{"compound": "Tl3Nd2SmSe6 (thallium neodymium samarium selenide)", "space_group": "C2/m", "method": "r2SCAN+rVV10", "formation energy [eV atom⁻¹]": -1.59}
{"compound": "Cu2KAsBr6", "space_group": "R-3", "method": "r2SCAN+rVV10", "hole effective mass in the ab plane [m₀]": 3.8}
{"compound": "MgZrAl intermetallic", "space_group": "P-62m", "system": "(10-10) slab, 6.8-Å-thick slab", "method": "r2SCAN+rVV10", "mean density of states in a window of roughly ±0.2 eV centred on E_F [states/eV per atom]": 1.008}
{"compound": "Sr3Au4 intermetallic", "space_group": "Immm", "method": "DFT (r2SCAN)", "average volume per atom [Å3/atom]": 28.1}
{"compound": "Sr2InBi5", "space_group": "Cmmm", "system": "+6.75% shear strain between [100] and [010]", "method": "HISS", "remark": "doubtful: it relaxed to a cell whose proportions differ from the given one's by over 8%", "calculated E_gap [eV]": 0.00}
{"compound": "AgGaAl4 intermetallic", "space_group": "P21/m", "method": "DFT (r2SCAN)", "minimum Ga–Al interatomic distance [angstrom]": 2.79, "minimum Ag–Al interatomic distance [angstrom]": 2.81, "closest Al–Al contact distance [angstrom]": 2.81}
{"compound": "hexagonal Gd2O3", "space_group": "P-3m1", "system": "[11-20], [1-100] shear strain component = +5.4%", "observed": "unstrained Gd2O3 (Ia-3): refractive index 1.96 (single crystal, median index)", "method": "HSE06+BSE", "remark": "doubtful", "lowest direct exciton binding energy [eV]": 0.620, "n at 589 nm including e–h interaction": 2.106}
{"compound": "TlScMo2O8 (thallium scandium molybdenum oxide)", "space_group": "P-3m1", "system": "negative charge carriers (e⁻)", "method": "r2SCAN+SOC", "absolute Seebeck coefficient S(T = 900 K) at doping level N = 1e+18 cm⁻³ [uV/K]": -758, "absolute Seebeck coefficient S(T = 900 K) at doping level N = 1e+19 cm⁻³ [uV/K]": -560, "absolute Seebeck coefficient S(T = 900 K) at doping level N = 1e+20 cm⁻³ [uV/K]": -362, "absolute Seebeck coefficient S(T = 900 K) at doping level N = 1e+21 cm⁻³ [uV/K]": -168}
{"compound": "ZnBaAsF", "space_group": "P4/nmm", "method": "r2SCAN+SOC", "remark": "The undoped crystal's own electrons and holes change the coefficient by 10 μV/K or more up to 10¹⁸ per cm³ at 600 K and up to 10¹⁹ at 900 K, and the second set's often at heavier doping and lower temperature too. Those values, of which some even have their sign reversed, hang on the gap, and on giving electrons and holes the same relaxation time. r2SCAN usually makes a gap too narrow. HSE06 gives these bands a gap of 0.91 eV", "intrinsic Seebeck coefficient at 300 K [uV/K]": -381, "intrinsic Seebeck coefficient at 600 K [uV/K]": -219, "intrinsic Seebeck coefficient at 900 K [uV/K]": -147}
{"compound": "stannite CuZn2InS4", "space_group": "I-42m", "method": "DFT (r2SCAN)", "large-polaron binding energy for holes [meV]": 33, "binding energy E_b of the Frohlich electron polaron [meV]": 14}
{"compound": "V2MoMn3B4", "space_group": "Amm2", "method": "DFT (r2SCAN)", "shear modulus G [GPa]": 190, "Young's modulus [GPa]": 446, "ν": 0.18, "ρ_calc [g/cm^3]": 6.93, "bulk modulus B [GPa]": 229, "universal anisotropy factor A_U": 0.19}
{"compound": "SrBa2TeO6", "space_group": "R-3", "system": "oxygen self-interstitial (O(i))", "method": "r2SCAN with HSE06 band edges", "zero-phonon line for hole capture in charge state -2 [eV]": 3.15, "relaxation energy for hole capture in charge state -2 [eV]": 0.92, "average phonon energy for hole capture in charge state -2 [meV]": 49, "lower bound on the Huang–Rhys factor S for hole capture in charge state -2": 18.7, "vertical emission energy for radiative hole capture by the -2 state [eV]": 2.23}
{"compound": "Si(110) [Fd-3m] with a LaCuOS(001) [P4/nmm] overlayer, lattice match 4", "method": "r2SCAN+rVV10 with HSE06 band edges", "valence band offset of LaCuOS with respect to Si [eV]": -0.350, "conduction band offset of LaCuOS with respect to Si [eV]": 1.39}
{"compound": "Cs2AgNbS4 (cesium silver niobium sulfide)", "space_group": "Fddd", "method": "a photovoltaic cell's simulation (drift-diffusion, with HSE06's gap and AMSET on r2SCAN's bands)", "optical-to-electrical conversion efficiency under 520 nm laser irradiation [%]": 0.00}
{"compound": "Ga3AlAsSb3", "space_group": "P1", "system": "Ge substituting for Sb (site 2 of 3), 1 in 12", "method": "DFT (r2SCAN)", "lattice constant a [angstrom]": 4.233, "lattice constant b [angstrom]": 7.372, "length of lattice vector c [angstrom]": 7.344, "average distance from the dopant site to its 4 nearest neighbors [angstrom]": 2.469, "relative variation of the volume per atom [%]": -1.448}
{"compound": "Li2Pt3B (lithium platinum boride)", "space_group": "P4332", "method": "DFT (r2SCAN)", "minimum Pt–B interatomic distance [angstrom]": 2.16, "closest Li–Li contact distance [angstrom]": 2.59}
{"compound": "ZrSi2(010) [Cmcm] deposited on BaSnO3(100) [Pm-3m]", "method": "r2SCAN+rVV10", "minimum distance across the interface d_min [angstrom]": 2.10, "interface dipole potential step ΔV [eV]": -0.24}
{"compound": "Nb2Ni9Zn intermetallic", "space_group": "P4/mmm", "method": "DFT (r2SCAN)", "ρλ along the worst axis [×10⁻¹⁶ Ω m²]": 60.9}
{"compound": "Ba2NiRhBi4 intermetallic", "space_group": "Amm2", "method": "r2SCAN+rVV10", "calculated E_gap [eV]": 0.00}
{"compound": "NbGa3(001) [I4/mmm]/Ba2ZrO4(001) [I4/mmm] interface", "method": "r2SCAN+rVV10 with HSE06 band edges", "remark": "this method failed a lab check: a barrier's change between two metals on one substrate", "barrier height Φ_Bn [eV]": 1.77, "barrier height Φ_Bp [eV]": 2.84}
{"compound": "Ca2In6Ga intermetallic", "space_group": "Cmmm", "method": "DFT (r2SCAN)", "avg. Bader vol. (Ca) [Å^3]": 15.5, "avg. Bader vol. (In) [Å^3]": 29.9, "avg. Bader vol. (Ga) [Å^3]": 23.9}
{"compound": "Sc5Co4Ru", "space_group": "P4/mmm", "method": "DFT (r2SCAN)", "optical absorption per unit volume of a small spherical particle in water between 400 and 700 nm [μm²/μm³]": 13, "optical absorption per unit volume of a small spherical particle in water between 700 and 1350 nm [μm²/μm³]": 5.2}
{"compound": "MgAgIn2 intermetallic", "space_group": "I4/mmm", "method": "DFT (r2SCAN)", "occupation n_4d per Ag atom": 9.8, "DOS-weighted average of E − E_F over occupied Ag 4d states [eV]": -5.38, "occupation n_5s per In atom": 1.4, "DOS-weighted average of E − E_F over occupied In 5s states [eV]": -5.21, "occupation n_5p per In atom": 2.4, "DOS-weighted average of E − E_F over occupied In 5p states [eV]": -3.27}
{"compound": "ScZn3 intermetallic", "space_group": "Pnma", "method": "DFT (r2SCAN)", "ρλ along the worst axis [×10⁻¹⁶ Ω m²]": 27.5}